crystal, space group, functional, remark, result
tetragonal Ti4Ta2Tc3, I4mm, r2SCAN meta-GGA, -, cell volume (Z = 2) 284.8 Å³; volume per atom 15.82 Å³
tetragonal Sr2PtN2, I4/mmm, r2SCAN meta-GGA, -, unit cell volume 190.9 Å³; number of atoms in the cell 10; volume per atom 19.09 Å³
Cr6RuPd, Pm-3, DFT (PBEsol), -, cell volume V (8 atoms) 96.88 Å³; volume per atom 12.11 Å³
tetragonal Cu2ZnAsS4, I-42m, HSE06 hybrid DFT, -, cell volume V (16 atoms) 313.3 Å³
orthorhombic Ba3Sr2Ge3, Ima2, r2SCAN meta-GGA, -, conventional cell volume 1154 Å³; number of formula units Z 4
trigonal YNi2P2, P-3m1, PET-OMat-S (machine-learned potential), -, unit cell volume 78.79 Å³; number of atoms in the cell 5
orthorhombic W2Mo, Fmmm, DFT (PBE), -, conventional cell volume (Z = 4) 192.6 Å³
1T-NbSe2, P-3m1, optPBE-vdW, -, cell volume V (Z = 1) 68.93 Å³
tetragonal In2BPAs2, I-4m2, DFT-LDA, -, unit cell volume (Z = 2) 255.5 Å³; volume per atom 21.29 Å³
CsNa2LaI6, R3, WC, -, "unit cell volume (hexagonal axes, Z = 3) 1325 Å³"
monoclinic Ga3Sn, Cm, DFT (PBE), -, unit cell volume (8 atoms) 185.1 Å³
hexagonal SnTaSe2, P-6m2, r2SCAN+rVV10, -, volume of the unit cell (Z = 1) 93.04 Å³; volume per atom 23.26 Å³
orthorhombic ZrNi5Zn7, Imm2, r2SCAN meta-GGA, -, unit cell volume (26 atoms) 339.6 Å³
rhombohedral Bi, R-3m, DFT-LDA, -, "unit cell volume (hexagonal axes, 6 atoms) 202.7 Å³"
monoclinic Co2V2Se3S3, Pm, vdW-DF3-opt2, -, unit cell volume 159.2 Å³; number of formula units Z 1
monoclinic Sn2Ge5Te7, C2/m, PET-OMAD-S (machine-learned potential), -, unit cell volume (28 atoms) 758.0 Å³
monoclinic C5Ge4Si7, Pm, r2SCAN meta-GGA, -, unit cell volume (16 atoms) 237.3 Å³
tetragonal KSrTi2O6, P4/mmm, SevenNet-0 (machine-learned potential), -, unit cell volume (Z = 1) 123.4 Å³; volume per atom 12.34 Å³
orthorhombic Sc7Ge2Te2, Imm2, PET-OMat-S (machine-learned potential), -, unit cell volume (22 atoms) 497.2 Å³; volume per atom 22.60 Å³
monoclinic ZrSi5N8, Pm, SevenNet-l3i5 (machine-learned potential), -, unit cell volume 164.9 Å³; number of atoms in the cell 14
trigonal Rh2In3, P-3m1, HSE12s, -, unit cell volume (Z = 1) 94.77 Å³
Ta2Nb2W5, Immm, PET-OMat-S (machine-learned potential), -, volume of the conventional unit cell (18 atoms) 305.9 Å³; volume per atom 17.00 Å³
hexagonal Sr2ZnAgP2, P-6m2, r2SCAN meta-GGA, -, conventional cell volume 138.4 Å³; number of atoms in the cell 6
Sn4S2Se3Te3, P3m1, vdW-DF-cx, doubtful: it relaxed to a cell whose proportions differ from the given one's by over 8%, unit-cell volume 318.0 Å³; number of formula units Z 1
trigonal DyZr2N3, P-3m1, PET-OMat-S (machine-learned potential), -, volume of the unit cell 77.09 Å³; number of formula units Z 1
cubic ZrAgZn2, Fm-3m, mBEEF, -, conventional cell volume 267.7 Å³; number of atoms in the cell 16; volume per atom 16.73 Å³
orthorhombic Zr2VB4, Immm, DFT (PBEsol), -, cell volume V (14 atoms) 151.0 Å³; volume per atom 10.79 Å³
BaMgO2, P4/nmm, MACE-MPA-0+D3(BJ) (machine-learned potential), -, cell volume V 122.7 Å³; number of formula units Z 2; volume per atom 15.34 Å³
monoclinic Ag2TeSe2, C2/m, r2SCAN+rVV10, -, volume of the unit cell 239.7 Å³; number of atoms in the cell 10; volume per atom 23.97 Å³
trigonal BaZn2V2O8, P-3, r2SCAN meta-GGA, -, volume of the conventional unit cell (13 atoms) 217.6 Å³
monoclinic LiTiSCl3, P2/m, rev-vdW-DF2, -, cell volume V (Z = 2) 247.4 Å³
Ga4Al4N7As, Cm, PET-OMat-S (machine-learned potential), -, volume of the conventional unit cell 396.5 Å³; number of atoms in the cell 32; volume per atom 12.39 Å³